Computed values

Ba2Pd4GaSb3 [P-4m2] by DFT (r2SCAN) → hull distance 36 meV atom⁻¹, E_coh 3.94 eV per atom, N(E_F) 0.56 per eV per atom, unrenormalised electronic heat capacity coefficient 13.2 mJ/(mol K²), mass density 7.95 g/cc, formation energy with SOC -0.836 eV per atom
CrMnAl24 [C2/m] by DFT (r2SCAN) → hull distance 11 meV atom⁻¹, E_coh 3.63 eV per atom, N(E_F) 0.25 per eV per atom, unrenormalised electronic heat capacity coefficient 15.1 mJ/(mol K²), mass density 3.02 g/cc
Zr3Pd2CuAl3 [P-62m] by DFT (r2SCAN) → hull distance 35 meV atom⁻¹, E_coh 5.11 eV per atom, N(E_F) 0.49 per eV per atom, unrenormalised electronic heat capacity coefficient 10.44 mJ/(mol K²), mass density 6.72 g/cc
Ti5ZnAl3 [P63/mcm] by DFT (r2SCAN) → hull distance 29 meV atom⁻¹, E_coh 4.31 eV per atom, N(E_F) 0.59 per eV per atom, unrenormalised electronic heat capacity coefficient 12.60 mJ/(mol K²), mass density 4.40 g/cc